Simulation summary

According to r²SCAN, a-Ga₅Ge₁₆Se₇₉ (remark: a learned potential made the glass) has a static relative permittivity εr of 10.048.